DFT results

| Formula | Space group | Case | Theory | Remark | Result | measured |
|---|---|---|---|---|---|---|
| Nb₂NiS₅ | Cmcm, no. 63 | - | r2SCAN+rVV10 | - | Drude plasma frequency 0.80 eV; rms electron group velocity at E_F 1.78 ×10⁵ m/s; ρ·λ 158 ×10⁻¹⁶ Ω m²; ω_p,min 0.14 eV; max. plasma freq. 1.28 eV; ρλ product along the best axis 65.8 ×10⁻¹⁶ Ω m² | - |
| KDP | P2/c, no. 13 | - | r2SCAN shifted to the HSE06 gap | - | RI at 589 nm (vibration direction 61° from a) 1.48; refractive index along the b axis at 589 nm 1.49; refractive index at 15° from [001] at a wavelength of 589 nm 1.54 | KH2PO4 (tetragonal, I-42d): refractive index = 1.512 (at 546 nm, in the basal plane, 298 K) |
| CeNiAsO | P4/nmm, no. 129 | - | r2SCAN meta-GGA | - | net magnetic moment μ 0.00 Bohr magnetons per atom | - |
| AgMg₂AlSe₄ | I4̄2m, no. 121 | (001) face, terminated by a half-occupied layer of Mg, with 2 Se beneath | r2SCAN+rVV10 | - | outward relaxation of surface Mg atoms relative to the slab center -2.13 Å | - |
| sodium monophosphide | P2₁2₁2₁, no. 19 | - | r2SCAN meta-GGA | signs depend on the cell's orientation | ionic contribution to the Pockels coefficient r41 0.76 pm/V; ionic contribution to the Pockels coefficient r63 0.27 pm/V; ionic contribution to the Pockels coefficient r52 -0.04 pm/V | - |
| full-Heusler Ru₂VGe | - | - | HSEsol | - | calculated electronic band gap 0.00 eV | - |
| ThGeTe | I4/mmm, no. 139 | - | r2SCAN+rVV10 | - | K_0 82 GPa | - |
| ScNbW₄ | F4̄3m, no. 216 | - | r2SCAN meta-GGA | - | ⟨V_Bader⟩(Sc) 10.5 Å3; ⟨V_Bader⟩(Nb) 16.4 Å3; ⟨V_Bader⟩(W) 20.0 Å3 | - |
| amorphous H37B36Si27 at 2.069 g/cm³ | - | - | r2SCAN+rVV10 | a learned potential made the glass; this method failed its lab check; its conductivities tend to be low | thermal conductivity at 600 K from Allen-Feldman theory 0.618 W/mK | - |
| Rb₂LiCdF₆ | Fm3̄m, no. 225 | -1% biaxial strain parallel to (001) | r2SCAN meta-GGA | - | crystal density 4.583 g cm⁻³; ⟨d_NN⟩ 2.225 Å; shortest Rb–neighbor distance in the first coordination shell 2.939 Å; maximum first-shell Rb–neighbour separation r_max 2.969 Å; lattice strain perpendicular to the (001) planes 1.028 % | - |
| ordered Cd₀.₇₅Zn₀.₂₅Te | Pmm2, no. 25 | - | PET-MAD-S 1.6 (machine-learned potential) | - | lowest optical-branch frequency at the BZ center (negative for an imaginary mode) 31.32 cm-1 | - |
| ScHfAu2Ga2 | P-6m2 | - | r2SCAN meta-GGA | - | calculated electronic band gap 0.00 eV | - |